Within PET-OMat-S+D3(BJ) (machine-learned potential), TiSiC₂ (space group P6₃mc, No. 186) is found to have a cell volume of 92.91 Å³ and a number of atoms in the cell of 8.

Within DFT (r2SCAN), Nb₄Ti (space group C2/m, No. 12) is found to have a cell volume (Z = 2) of 178.1 Å³.

Within SevenNet-0 (machine-learned potential), SnAgPd₂ (space group Fm3̄m, No. 225) is found to have a cell volume of 277.1 Å³ and a number of formula units Z of 4.

TlAsGe₂N₄ (space group I4̄, No. 82) was studied in DFT-PBEsol, where its cell volume equals 220.5 Å³ and its number of formula units Z equals 2.

ordered NiTe₀.₅Se₀.₅ (space group Cm, No. 8) was studied in DFT (r2SCAN), where its cell volume (16 atoms) equals 322.7 Å³.

Ga₉Co₃Sm₂ (space group Cmcm, No. 63) was studied in DFT (r2SCAN), where its cell volume equals 880.9 Å³ and its number of atoms in the cell equals 56.

ordered CuGaGe₀.₅Si₀.₅S₄ (space group C2, No. 5) was studied in hybrid DFT (HSE06), where its cell volume equals 576.2 Å³, its number of atoms in the cell equals 28 and its volume per atom equals 20.58 Å³.

Within DFT-PBEsol, MgYTeSe (space group Cm) is found to have a cell volume of 194.4 Å³, a number of atoms in the cell of 8 and a volume per atom of 24.30 Å³.

Within PET-MAD-S 1.6+D3(BJ) (machine-learned potential), GaLiF₄ (space group R3̄m, No. 166) is found to have a cell volume (hexagonal axes, 18 atoms) of 179.0 Å³ and a volume per atom of 9.942 Å³.

V₃TiSi₂C₆ (space group P3m1, No. 156) was studied in DFT (r2SCAN), where its cell volume (Z = 1) equals 136.1 Å³.

Within DFT-PBEsol, ordered AgI₀.₇₅Cl₀.₂₅ (space group Pm3̄m, No. 221) is found to have a cell volume of 202.8 Å³ and a number of atoms in the cell of 8.

GaCoCr₂ (space group P2₁/m, No. 11) was studied in DFT (r2SCAN), where its cell volume equals 100.6 Å³, its number of formula units Z equals 2 and its volume per atom equals 12.58 Å³.